Task: estimate the SCAN result for RbLuS2 [P63/mmc].
Answer: volume of the unit cell (Z = 2) 206.0 Å³

Task: estimate the DFT (PBE) result for Ni2MoGa [I4/mmm].
Answer: volume of the unit cell 103.4 Å³ and number of formula units Z 2

Task: estimate the SOGGA result for Ta4Pt [P-1].
Answer: volume of the unit cell 84.81 Å³, number of formula units Z 1 and volume per atom 16.96 Å³

Q: What does DFT-LDA give for CrCl3 [C2/m]?
A: The volume of the unit cell is 327.4 Å³ and the number of atoms in the cell is 16.

Task: estimate the DFT-LDA result for Ca3Zn5S5Se3 [P3m1].
Answer: volume of the unit cell (Z = 1) 373.9 Å³

Q: What does r²SCAN+rVV10 give for CrF4 [C2/c]?
A: The volume of the unit cell (Z = 4) is 244.6 Å³.

Task: estimate the r²SCAN+rVV10 result for Ag2HgSnSe2S2 [C2].
Answer: volume of the unit cell 412.8 Å³ and number of formula units Z 2

Q: What does MACE-MPA-0 (machine-learned potential) give for Nb3Co2Cu [P4/mmm]?
A: The volume of the unit cell is 87.43 Å³ and the number of atoms in the cell is 6.

Q: What does r²SCAN+D3(BJ) give for CsK2LiCl4 [Cmmm]?
A: The volume of the unit cell is 460.8 Å³, the number of formula units Z is 2 and the volume per atom is 28.80 Å³.

Task: estimate the r²SCAN+rVV10 result for Ac4AuS7 [C2/m].
Answer: volume of the unit cell 649.7 Å³, number of atoms in the cell 24 and volume per atom 27.07 Å³

Q: What does DFT (PBE) give for Si4Ge3C [P-43m]?
A: The volume of the unit cell is 148.8 Å³ and the number of atoms in the cell is 8.

Task: estimate the r2SCAN meta-GGA result for CaAl2F8 [P2_1/m].
Answer: volume of the unit cell 494.1 Å³, number of formula units Z 4 and volume per atom 11.23 Å³

Q: What does RPBE give for cubic CaTiO3 [Pm-3m]?
A: The volume of the unit cell is 60.36 Å³, the number of formula units Z is 1 and the volume per atom is 12.07 Å³.

Q: What does MACE-MPA-0 (machine-learned potential) give for SnSi3O8 [P3m1]?
A: The volume of the unit cell is 237.2 Å³ and the number of formula units Z is 1.

Task: estimate the r2SCAN meta-GGA result for La3CuO3Se2 [P4/nmm].
Answer: volume of the unit cell (18 atoms) 352.3 Å³

Q: What does rev-vdW-DF2 give for ZrTaSeTe3 [P3m1]?
A: The volume of the unit cell is 167.6 Å³, the number of formula units Z is 1 and the volume per atom is 27.94 Å³.

Q: What does r2SCAN meta-GGA give for Ag2PbO2 [C2/c]?
A: The volume of the unit cell is 354.2 Å³ and the number of formula units Z is 4.

Task: estimate the DFT-LDA result for LiCuIn2Te2Se2 [Fmm2].
Answer: volume of the unit cell (Z = 4) 870.3 Å³

Q: What does HSE06 hybrid DFT give for K2ZnO2 [Ibam]?
A: The volume of the unit cell is 339.2 Å³ and the number of atoms in the cell is 20.

Task: estimate the r2SCAN meta-GGA result for PtRuTe4 [P2/m].
Answer: volume of the unit cell 147.5 Å³ and number of atoms in the cell 6

Q: What does r2SCAN meta-GGA give for stannite Cu2HgGeS4 [I-42m]?
A: The volume of the unit cell is 318.3 Å³, the number of atoms in the cell is 16 and the volume per atom is 19.89 Å³.

Q: What does PET-OMAD-S (machine-learned potential) give for omega-Ti?
A: The volume of the unit cell (3 atoms) is 49.36 Å³ and the volume per atom is 16.45 Å³.

Task: estimate the WC result for scheelite-type BaWO4 [I41/a].
Answer: volume of the unit cell (24 atoms) 397.3 Å³ and volume per atom 16.55 Å³

Q: What does r2SCAN meta-GGA give for NbMoC [Fdd2]?
A: The volume of the unit cell (48 atoms) is 630.7 Å³.